First-principles data

PET-OMat-S+D3(BJ) (machine-learned potential) predicts that KAlSi (space group P63/mmc) has a wavenumber of the lowest-lying optical phonon at the Brillouin zone centre (negative if imaginary) of 67.71 cm⁻¹, a direction-averaged lattice contribution to the thermal conductivity at room temperature of 7.904 W/(m K), a κph(300 K) perpendicular to the c axis of 10.59 W/(m K), a κL along the c axis at room temperature of 2.531 W/(m K) and a direction-averaged lattice contribution to the thermal conductivity at room temperature with every element isotopically pure of 8.040 W/(m K).

DFT-PBEsol gives AgAl4Si (silver aluminum silicide) (space group I4_1/amd) a wavenumber of the lowest-lying optical phonon at the Brillouin zone centre (negative if imaginary) of 94.78 cm⁻¹, a phonon resistivity ρph perpendicular to c at room temperature of 22.63 micro-ohm cm, a phonon resistivity ρph parallel to c at room temperature of 20.45 micro-ohm cm, a dimensionless electron–phonon coupling λel-ph of 0.516 and a mean free path le of conduction electrons at room temperature of 7.528 nm.

hybrid DFT (HSE06) gives the Hf-Mo-In compound Hf2MoIn (space group P4/mmm) (at 2 GPa) a wavenumber of the lowest-lying optical phonon at the Brillouin zone centre (negative if imaginary) of 88.69 cm⁻¹.

SevenNet-0 (machine-learned potential) gives Ag4NpO5 (silver neptunium oxide) (space group I4/m) a wavenumber of the lowest-lying optical phonon at the Brillouin zone centre (negative if imaginary) of 43.52 cm⁻¹.

SevenNet-l3i5 (machine-learned potential) predicts that the Zr-Co-Zn-In compound ZrCoZnIn (space group F-43m) has a wavenumber of the lowest-lying optical phonon at the Brillouin zone centre (negative if imaginary) of 102.8 cm⁻¹.

r²SCAN+D3(BJ) gives beryllium selenide (space group P4/nmm) (ε_[100] = -1%, uniaxial) a wavenumber of the lowest-lying optical phonon at the Brillouin zone centre (negative if imaginary) of 138.3 cm⁻¹.

hybrid DFT (HSE06) gives Co3In2Ge (space group Cmmm) a wavenumber of the lowest-lying optical phonon at the Brillouin zone centre (negative if imaginary) of 79.39 cm⁻¹.

rVV10 gives LiMn3S4F2 (space group P-3m1) (ε_[11-20] = -2%, uniaxial) a wavenumber of the lowest-lying optical phonon at the Brillouin zone centre (negative if imaginary) of 28.47 cm⁻¹.

DFT-PBEsol gives the Pd-Au-In compound PdAuIn (space group Imma) (at the lattice parameters of NiAuIn) a wavenumber of the lowest-lying optical phonon at the Brillouin zone centre (negative if imaginary) of -33.18 cm⁻¹.

hybrid DFT (HSE06) gives Ti2GaB6 (titanium gallium boride) (space group R-3m) a wavenumber of the lowest-lying optical phonon at the Brillouin zone centre (negative if imaginary) of 142.4 cm⁻¹.

DFT-PBEsol predicts that Pt5AlSi (platinum aluminum silicide) (space group P4/mmm) has a wavenumber of the lowest-lying optical phonon at the Brillouin zone centre (negative if imaginary) of 71.24 cm⁻¹.

PET-MAD-S 1.6 (machine-learned potential) predicts that Fr5CuO2Te (space group P4/mmm) ((110) in-plane biaxial strain of -1%) has a wavenumber of the lowest-lying optical phonon at the Brillouin zone centre (negative if imaginary) of 15.89 cm⁻¹.